| Compound | Space group | Case | Functional | Remark | Result |
|---|---|---|---|---|---|
| film of NdN(100) on rhombohedral Al₂O₃(112̄3) | - | - | r²SCAN+rVV10 | - | separation work 2.19 J m-2; closest atomic contact across the interface 1.83 Å; interface dipole (ID) -0.78 eV |
| C10H7F3O3 | P-1 | - | r²SCAN+rVV10 | - | elastic modulus c11 20.2 GPa; elastic modulus c12 8.6 GPa; elastic modulus c13 11.9 GPa; elastic modulus c22 16.9 GPa; elastic modulus c23 14.0 GPa; elastic modulus c33 21.7 GPa |
| TbIrSi | Pnma, no. 62 | - | DFT-r2SCAN | - | elastic modulus c11 261 GPa; elastic modulus c12 83.2 GPa; elastic modulus c13 127 GPa; elastic modulus c22 257 GPa; elastic modulus c23 125 GPa; elastic modulus c33 178 GPa |
| CaMgB₁₄ | Imma, no. 74 | at 300 K | DFT-r2SCAN | - | median mean free path of heat carriers 130 nm; median group velocity of heat-carrying phonons 6.2 km s⁻¹; median lifetime of heat-carrying phonons 19 ps |
| NiMnSe₂ | P4/mmm, no. 123 | - | r²SCAN+rVV10 | - | absolute value of the nuclear quadrupole coupling constant of manganese 1.78 MHz; Mn NQR frequency ν_NQR (highest line) 0.533 MHz |
| CaYPd₅Ge₂ | P4/mmm, no. 123 | neutral hydrogen at an interstitial site, 36-atom cell | DFT-PBEsol | - | average DOS within approximately ±0.4 eV of the Fermi level 0.444 states/eV per atom |
| Ag₂Sc₂ZrS₆ | P3̄1m, no. 162 | electrons as charge carriers | HSE06+SOC | - | Seebeck coefficient α for a doping density of 1e+18/cm³ at 900 K -709 μV/K; Seebeck coefficient α for a doping density of 1e+19/cm³ at 900 K -511 μV/K; Seebeck coefficient α for a doping density of 1e+20/cm³ at 900 K -315 μV/K; Seebeck coefficient α for a doping density of 1e+21/cm³ at 900 K -137 μV/K |
| Co₂VN₃ | Imm2, no. 44 | - | DFT-r2SCAN | - | volume per atom 11 Å^3/atom |
| KTl₂CeCl₆ | P2₁/c, no. 14 | - | r²SCAN+U | - | E(VB) − E(VB−1) in the spin channel of the valence-band maximum 0.00 eV; energy separation between the spin-up and spin-down valence-band maxima 1.52 eV |
| Cu₂Sb₂S₅ | C2/m, no. 12 | - | r²SCAN+rVV10 | - | unscreened free-electron (Drude) plasma energy 2.42 eV; minimum unscreened plasma energy over polarizations 1.64 eV; lowest plasmon energy 18.64 eV; solar energy absorption of an opaque layer 65 %; light transmittance τ_v of a 10 nm layer 51 %; energy width ΔE of the hyperbolic window 0.00 eV |
| BaCr2S4 | Pmmn | at 600 K | DFT-r2SCAN | - | frequency at 50% cumulative lattice thermal conductivity 88 cm-1; frequency at 90% cumulative lattice thermal conductivity 197 cm-1 |
| La2Ag3NiAl2 | P3m1 | - | DFT-PBEsol | without LO-TO splitting | highest optical phonon frequency at Γ 275 cm-1 |